Q: What does r²SCAN with HSE06 band edges give for oxygen-site fluorine in scheelite-type CaWO₄ (remark: further charges may be stable)?
A: The zero phonon line (hole capture at charge 0) is 4.14 eV, the relaxation energy (hole capture at charge 0) is 1.01 eV, the mean phonon energy (hole capture at charge 0) is 77 meV, the lower bound on the Huang Rhys factor (hole capture at charge 0) is 13.2, the classical barrier to nonradiative capture (hole capture at charge 0) is 2.42 eV and the emission peak if radiative (hole capture at charge 0) is 3.13 eV.

Task: estimate the r²SCAN with HSE06 band edges result for titanium-site nickel in PbTiO₃ in C2/c (4e Wyckoff site, (x, y, z) = (0, 0.7, 0.25)) (remark: further charges may be stable).
Answer: zero phonon line (electron capture at charge -1) 2.12 eV, relaxation energy (electron capture at charge -1) 1.08 eV, mean phonon energy (electron capture at charge -1) 58 meV, lower bound on the Huang Rhys factor (electron capture at charge -1) 18.6 and emission peak if radiative (electron capture at charge -1) 1.04 eV

Task: estimate the HSE06 result for tungsten-site phosphorus in 2H-WSe₂.
Answer: zero phonon line (electron capture at charge 0) 0.99 eV, relaxation energy (electron capture at charge 0) 0.04 eV, emission peak if radiative (electron capture at charge 0) 0.95 eV and emission width at 300 K (electron capture at charge 0) 0.11 eV

Q: What does r²SCAN with HSE06 band edges give for a vacant sulfur site in TlAlGeS₃ in P2₁/m (2e Wyckoff site, (x, y, z) = (0.64, 0.25, 0.4)) (remark: further charges may be stable)?
A: The zero phonon line (electron capture at charge +1) is 0.71 eV, the relaxation energy (electron capture at charge +1) is 0.30 eV, the mean phonon energy (electron capture at charge +1) is 23 meV, the lower bound on the Huang Rhys factor (electron capture at charge +1) is 12.8, the classical barrier to nonradiative capture (electron capture at charge +1) is 0.14 eV and the emission peak if radiative (electron capture at charge +1) is 0.41 eV.

Q: What does r²SCAN with HSE06 band edges give for scandium on the sodium site in double perovskite Cs₂NaScF₆?
A: The zero phonon line (hole capture at charge +1) is 7.05 eV, the mean phonon energy (hole capture at charge +1) is 53 meV and the emission peak if radiative (hole capture at charge +1) is 5.46 eV.

Q: What does r²SCAN with HSE06 band edges give for selenium on the gallium site in chalcopyrite AgGaSe₂?
A: The zero phonon line (hole capture at charge -1) is 0.80 eV, the relaxation energy (hole capture at charge -1) is 0.24 eV, the mean phonon energy (hole capture at charge -1) is 14 meV, the classical barrier to nonradiative capture (hole capture at charge -1) is 0.32 eV, the emission peak if radiative (hole capture at charge -1) is 0.56 eV and the emission width at 300 K (hole capture at charge -1) is 0.27 eV.

Q: What does r²SCAN+rVV10 with HSE06 band edges give for tellurium-site fluorine in CaAgSbTe₃ in P2₁/m (2e Wyckoff site, (x, y, z) = (0.58, 0.25, 0.34))?
A: The zero phonon line (hole capture at charge 0) is 0.77 eV, the relaxation energy (hole capture at charge 0) is 0.52 eV, the mean phonon energy (hole capture at charge 0) is 9 meV, the lower bound on the Huang Rhys factor (hole capture at charge 0) is 60.7 and the classical barrier to nonradiative capture (hole capture at charge 0) is 0.03 eV.

Q: What does r²SCAN with HSE06 band edges give for gallium-site magnesium in GaAlO₃ in R32 (remark: further charges may be stable)?
A: The zero phonon line (electron capture at charge 0) is 4.69 eV, the relaxation energy (electron capture at charge 0) is 1.40 eV, the mean phonon energy (electron capture at charge 0) is 68 meV, the lower bound on the Huang Rhys factor (electron capture at charge 0) is 20.6, the classical barrier to nonradiative capture (electron capture at charge 0) is 1.95 eV and the emission peak if radiative (electron capture at charge 0) is 3.30 eV.

Task: estimate the r²SCAN+rVV10 with HSE06 band edges result for copper-site thulium in CuAlBr₄ in P-42c.
Answer: zero phonon line (electron capture at charge +1) 2.08 eV, relaxation energy (electron capture at charge +1) 1.24 eV, mean phonon energy (electron capture at charge +1) 17 meV, lower bound on the Huang Rhys factor (electron capture at charge +1) 71.8, classical barrier to nonradiative capture (electron capture at charge +1) 0.14 eV and emission peak if radiative (electron capture at charge +1) 0.84 eV

Task: estimate the r²SCAN+rVV10 with HSE06 band edges result for cadmium on the tellurium site in MgCdTe₂ in R3m (3a position with (x, y, z) = (0, 0, 0.88)).
Answer: zero phonon line (electron capture at charge +1) 1.19 eV, relaxation energy (electron capture at charge +1) 0.78 eV, mean phonon energy (electron capture at charge +1) 9 meV, lower bound on the Huang Rhys factor (electron capture at charge +1) 89.0 and classical barrier to nonradiative capture (electron capture at charge +1) 0.05 eV

Q: What does r²SCAN+rVV10 with HSE06 band edges give for a vacant thallium site in LiTlHPO₃ in C2 (remark: further charges may be stable)?
A: The zero phonon line (hole capture at charge -2) is 4.94 eV, the relaxation energy (hole capture at charge -2) is 0.89 eV, the mean phonon energy (hole capture at charge -2) is 40 meV, the classical barrier to nonradiative capture (hole capture at charge -2) is 4.59 eV, the emission peak if radiative (hole capture at charge -2) is 4.05 eV and the emission width at 300 K (hole capture at charge -2) is 0.55 eV.

Q: What does r²SCAN+rVV10 with HSE06 band edges give for F on Te's site in AgGaTeSe in Cc?
A: The zero phonon line (electron capture at charge 0) is 0.78 eV, the relaxation energy (electron capture at charge 0) is 0.98 eV, the mean phonon energy (electron capture at charge 0) is 14 meV and the classical barrier to nonradiative capture (electron capture at charge 0) is 0.01 eV.

Task: estimate the r²SCAN with HSE06 band edges result for Ag on K's site in beta-K2CO3 in C2/c (site 4e at 0 0.33 0.25).
Answer: zero phonon line (hole capture at charge -2) 4.08 eV, relaxation energy (hole capture at charge -2) 1.17 eV, mean phonon energy (hole capture at charge -2) 34 meV, lower bound on the Huang Rhys factor (hole capture at charge -2) 34.8, classical barrier to nonradiative capture (hole capture at charge -2) 1.82 eV and emission peak if radiative (hole capture at charge -2) 2.91 eV

Q: What does HSE06 give for calcium on the tin site in Ca₂SnO₄ in Pbam?
A: The zero phonon line (electron capture at charge -1) is 2.93 eV, the relaxation energy (electron capture at charge -1) is 0.85 eV, the mean phonon energy (electron capture at charge -1) is 55 meV, the lower bound on the Huang Rhys factor (electron capture at charge -1) is 15.5, the classical barrier to nonradiative capture (electron capture at charge -1) is 1.26 eV and the emission peak if radiative (electron capture at charge -1) is 2.08 eV.

Q: What does r²SCAN+rVV10 with HSE06 band edges give for selenium-site fluorine in Ag₃NbSe₂S₂ in Cmm2?
A: The zero phonon line (hole capture at charge 0) is 1.22 eV, the relaxation energy (hole capture at charge 0) is 0.44 eV, the mean phonon energy (hole capture at charge 0) is 28 meV, the lower bound on the Huang Rhys factor (hole capture at charge 0) is 16.0, the classical barrier to nonradiative capture (hole capture at charge 0) is 0.34 eV and the emission peak if radiative (hole capture at charge 0) is 0.77 eV.

Q: What does r²SCAN with HSE06 band edges give for strontium on the scandium site in SrSc₂F₈ in C2/m (remark: further charges may be stable)?
A: The zero phonon line (electron capture at charge 0) is 5.90 eV, the relaxation energy (electron capture at charge 0) is 2.60 eV, the mean phonon energy (electron capture at charge 0) is 57 meV, the lower bound on the Huang Rhys factor (electron capture at charge 0) is 45.4, the classical barrier to nonradiative capture (electron capture at charge 0) is 1.05 eV and the emission peak if radiative (electron capture at charge 0) is 3.30 eV.

Q: What does r²SCAN with HSE06 band edges give for magnesium-site hafnium in MgZn₇Se₈ in F-43m (remark: further charges may be stable)?
A: The zero phonon line (hole capture at charge +1) is 1.72 eV, the relaxation energy (hole capture at charge +1) is 0.25 eV, the mean phonon energy (hole capture at charge +1) is 25 meV, the lower bound on the Huang Rhys factor (hole capture at charge +1) is 9.9, the classical barrier to nonradiative capture (hole capture at charge +1) is 2.19 eV and the emission peak if radiative (hole capture at charge +1) is 1.47 eV.

Q: What does r²SCAN with HSE06 band edges give for N on O's site in Al4TiO8 in C2/m (site 4i at 0.44 0 0.08) (remark: further charges may be stable)?
A: The zero phonon line (electron capture at charge 0) is 2.12 eV, the relaxation energy (electron capture at charge 0) is 1.43 eV, the mean phonon energy (electron capture at charge 0) is 73 meV, the lower bound on the Huang Rhys factor (electron capture at charge 0) is 19.5 and the classical barrier to nonradiative capture (electron capture at charge 0) is 0.08 eV.

Task: estimate the r²SCAN with HSE06 band edges result for S on F's site in Na5Nd4Si4O16F in I-4 (remark: further charges may be stable).
Answer: zero phonon line (electron capture at charge 0) 4.06 eV, relaxation energy (electron capture at charge 0) 1.49 eV, mean phonon energy (electron capture at charge 0) 51 meV, lower bound on the Huang Rhys factor (electron capture at charge 0) 29.4 and emission peak if radiative (electron capture at charge 0) 2.57 eV

Task: estimate the r²SCAN with HSE06 band edges result for sulfur on the silicon site in HP2-SiS₂ (4e Wyckoff site, (x, y, z) = (0.2, 0.13, 0.66)).
Answer: zero phonon line (hole capture at charge -1) 2.34 eV, relaxation energy (hole capture at charge -1) 1.03 eV, mean phonon energy (hole capture at charge -1) 18 meV, lower bound on the Huang Rhys factor (hole capture at charge -1) 56.9, classical barrier to nonradiative capture (hole capture at charge -1) 0.42 eV and emission peak if radiative (hole capture at charge -1) 1.31 eV

Q: What does r²SCAN+rVV10 with HSE06 band edges give for As on In's site in In4As3P in Pmm2 (site 1a at 0 0 0) (remark: further charges may be stable)?
A: The zero phonon line (hole capture at charge +1) is 0.34 eV, the relaxation energy (hole capture at charge +1) is 0.14 eV, the mean phonon energy (hole capture at charge +1) is 22 meV, the lower bound on the Huang Rhys factor (hole capture at charge +1) is 6.3 and the classical barrier to nonradiative capture (hole capture at charge +1) is 0.07 eV.

Q: What does r²SCAN with HSE06 band edges give for interstitial oxygen in Y₂WO₆ in P2₁2₁2₁?
A: The zero phonon line (electron capture at charge -1) is 2.52 eV, the relaxation energy (electron capture at charge -1) is 1.75 eV, the mean phonon energy (electron capture at charge -1) is 63 meV, the lower bound on the Huang Rhys factor (electron capture at charge -1) is 27.6 and the classical barrier to nonradiative capture (electron capture at charge -1) is 0.08 eV.

Q: What does r²SCAN with HSE06 band edges give for fluorine on the oxygen site in ZnTaO₃F in P-1 (Wyckoff 2i, at 0.21 0.38 0.9 in direct coordinates) (remark: further charges may be stable)?
A: The zero phonon line (hole capture at charge -1) is 4.69 eV, the relaxation energy (hole capture at charge -1) is 2.30 eV, the mean phonon energy (hole capture at charge -1) is 37 meV, the classical barrier to nonradiative capture (hole capture at charge -1) is 0.62 eV, the emission peak if radiative (hole capture at charge -1) is 2.40 eV and the emission width at 300 K (hole capture at charge -1) is 0.87 eV.

Task: estimate the r²SCAN+rVV10 with HSE06 band edges result for indium-site tin in Cu₂InAlTe₄ in I-42m.
Answer: zero phonon line (hole capture at charge 0) 0.65 eV, relaxation energy (hole capture at charge 0) 0.15 eV, mean phonon energy (hole capture at charge 0) 21 meV, lower bound on the Huang Rhys factor (hole capture at charge 0) 7.4, classical barrier to nonradiative capture (hole capture at charge 0) 0.40 eV and emission peak if radiative (hole capture at charge 0) 0.50 eV

Task: estimate the r²SCAN with HSE06 band edges result for an interstitial hydrogen atom in cubic inverse perovskite Ca₃GeO.
Answer: zero phonon line (electron capture at charge 0) 0.24 eV, relaxation energy (electron capture at charge 0) 0.21 eV, mean phonon energy (electron capture at charge 0) 24 meV, lower bound on the Huang Rhys factor (electron capture at charge 0) 9.1 and classical barrier to nonradiative capture (electron capture at charge 0) 0.00 eV

Q: What does r²SCAN with HSE06 band edges give for interstitial Li in AlF3 in Cmcm?
A: The zero phonon line (hole capture at charge 0) is 9.36 eV, the relaxation energy (hole capture at charge 0) is 0.98 eV, the mean phonon energy (hole capture at charge 0) is 59 meV, the lower bound on the Huang Rhys factor (hole capture at charge 0) is 16.6, the classical barrier to nonradiative capture (hole capture at charge 0) is 18.01 eV and the emission peak if radiative (hole capture at charge 0) is 8.38 eV.

Q: What does r²SCAN with HSE06 band edges give for a vacant neodymium site in huntite-type NdGa₃(BO₃)₄ (remark: further charges may be stable)?
A: The zero phonon line (electron capture at charge -2) is 4.50 eV, the relaxation energy (electron capture at charge -2) is 1.36 eV, the mean phonon energy (electron capture at charge -2) is 95 meV, the lower bound on the Huang Rhys factor (electron capture at charge -2) is 14.4, the classical barrier to nonradiative capture (electron capture at charge -2) is 1.81 eV and the emission peak if radiative (electron capture at charge -2) is 3.14 eV.

Task: estimate the r²SCAN with HSE06 band edges result for a vacant boron site in MgB₉N in R-3m (Wyck. 18h, x/a = 0.11, y/b = 0.89, z/c = 0.54).
Answer: zero phonon line (hole capture at charge -2) 2.07 eV, relaxation energy (hole capture at charge -2) 0.53 eV, mean phonon energy (hole capture at charge -2) 64 meV, lower bound on the Huang Rhys factor (hole capture at charge -2) 8.3, classical barrier to nonradiative capture (hole capture at charge -2) 1.11 eV and emission peak if radiative (hole capture at charge -2) 1.54 eV

Task: estimate the r²SCAN with HSE06 band edges result for a vacant calcium site in Li₄Ca(BO₃)₂ in Pnnm (remark: further charges may be stable).
Answer: zero phonon line (electron capture at charge -1) 4.22 eV, relaxation energy (electron capture at charge -1) 1.52 eV, mean phonon energy (electron capture at charge -1) 94 meV, lower bound on the Huang Rhys factor (electron capture at charge -1) 16.2, classical barrier to nonradiative capture (electron capture at charge -1) 1.20 eV and emission peak if radiative (electron capture at charge -1) 2.70 eV

Q: What does r²SCAN+rVV10 with HSE06 band edges give for P on S's site in KLaS2 in R-3m?
A: The zero phonon line (electron capture at charge 0) is 1.73 eV, the relaxation energy (electron capture at charge 0) is 0.49 eV, the mean phonon energy (electron capture at charge 0) is 26 meV, the lower bound on the Huang Rhys factor (electron capture at charge 0) is 18.7, the classical barrier to nonradiative capture (electron capture at charge 0) is 0.79 eV and the emission peak if radiative (electron capture at charge 0) is 1.24 eV.

Q: What does r²SCAN with HSE06 band edges give for nitrogen-site sulfur in K-phase YSiO₂N in C2/c (frac. coords [0.1, 0.34, 0.12], Wyckoff symbol 8f) (remark: further charges may be stable; By its imaginary polar vibration the perfect crystal would distort at 0 K, and these numbers are for the undistorted form)?
A: The zero phonon line (hole capture at charge -1) is 3.79 eV, the relaxation energy (hole capture at charge -1) is 2.61 eV, the mean phonon energy (hole capture at charge -1) is 35 meV, the classical barrier to nonradiative capture (hole capture at charge -1) is 0.13 eV, the emission peak if radiative (hole capture at charge -1) is 1.18 eV and the emission width at 300 K (hole capture at charge -1) is 0.93 eV.

Task: estimate the r²SCAN with HSE06 band edges result for a vacant oxygen site in Ca₂BiO₂(AsO₄) in Cmc2₁ (site 8b, x/a = 0.15, y/b = 0.5, z/c = 0.75) (remark: further charges may be stable).
Answer: zero phonon line (hole capture at charge 0) 2.34 eV, relaxation energy (hole capture at charge 0) 0.91 eV, mean phonon energy (hole capture at charge 0) 44 meV, lower bound on the Huang Rhys factor (hole capture at charge 0) 20.7, classical barrier to nonradiative capture (hole capture at charge 0) 0.56 eV and emission peak if radiative (hole capture at charge 0) 1.43 eV